OsInGa (Fdd2, orthorhombic) by r²SCAN+rVV10 => net moment per formula unit 0.00 μB
ZnAlSbTe (R3m) by r²SCAN+rVV10 => net moment per formula unit 0.00 μB
Ag2Zr2CrF14 (C2, monoclinic) by DFT-r2SCAN (remark: another spin order may be lower) => net moment per formula unit 3.00 μB
Co8Mn3AlGa4 (Pm-3m, cubic) by WC (remark: another spin order may be lower) => net moment per formula unit 12.45 μB
CsTaW6SbO24(NO2) (P1, triclinic) by r²SCAN+U => net moment per formula unit 0.00 μB
SbAsO4 (P2_1/m, monoclinic) by r²SCAN+D3 => net moment per formula unit 0.00 μB
Ba2MnO3 (P-1, triclinic) by r²SCAN+U => net moment per formula unit 0.00 μB
Co5Ni4 (I4/mmm) by DFT-r2SCAN => net moment per formula unit 11.80 μB
L21 MnCo2Si by LAK => net moment per formula unit 5.00 μB
La2Au5Sn3 (P-4m2, tetragonal) by DFT-r2SCAN => net moment per formula unit 0.00 μB
ScCuBe4 (Cmmm, orthorhombic) by DFT-PBEsol => net moment per formula unit 0.00 μB
LuVO3 (Pnma) by DFT-PBE => net moment per formula unit 2.0 μB
PbIrF6 (R-3, rhombohedral) by HISS (remark: doubtful: it relaxed to a cell whose proportions differ from the given one's by over 8%; another spin order may be lower) => net moment per formula unit 1.00 μB
Ca7H12Cl2 (P-6) by DFT-r2SCAN => net moment per formula unit 0.00 μB
Ta2CrB2 (P4/mbm) by DFT-PBE => net moment per formula unit 0.00 μB
Cd2Zn2Te3Se (C2, monoclinic) by HSE06+D3 => net moment per formula unit 0.00 μB
Ti19C16O4 (P-3m1) by DFT-r2SCAN => net moment per formula unit 0.00 μB
Nd3Te4 (I-43d) by r²SCAN+D4 (remark: 4f moments left out) => net moment per formula unit 0.00 μB
Nb2Pd5Te5 (C2, monoclinic) by r²SCAN+rVV10 => net moment per formula unit 0.00 μB
HgCdZn2Te4 (I-42m, tetragonal) by r²SCAN+rVV10 => net moment per formula unit 0.00 μB
YFe4Al8 (I4/mmm, tetragonal) by DFT-PBE => net moment per formula unit 0.00 μB
ZnNi2O4 (Fd-3m, cubic) by LDA+U => net moment per formula unit 2.00 μB
Al2TeSe4 (I4/m) by r²SCAN+rVV10 => net moment per formula unit 0.00 μB
Hf8V3CrIr4 (Pm-3m) by DFT-PBEsol (remark: another spin order may be lower) => net moment per formula unit 6.09 μB
Rb3NCl6 (Immm, orthorhombic) by DFT-r2SCAN => net moment per formula unit 0.00 μB
double perovskite Cs2NaFeCl6 (Fm-3m) by r²SCAN+rVV10 => net moment per formula unit 0.00 μB
Al3VO6 (R-3, rhombohedral) by DFT-r2SCAN (remark: the magnetic order is undecided) => net moment per formula unit 0.00 μB
LiFeO3 (R-3, rhombohedral) by PBEsol+SOC => net moment per formula unit 0.00 μB
CsGe2Ta8Te8 (P422, tetragonal) by r²SCAN+rVV10 => net moment per formula unit 0.00 μB
YPd2Cu2Ag (Imm2) by DFT-r2SCAN => net moment per formula unit 0.00 μB
NaLiPb2Te3 (R3m, rhombohedral) by DFT-r2SCAN => net moment per formula unit 0.00 μB
Co2PdCl6 (P-3m1, trigonal) by r²SCAN+U (remark: the magnetic order is undecided) => net moment per formula unit 4.00 μB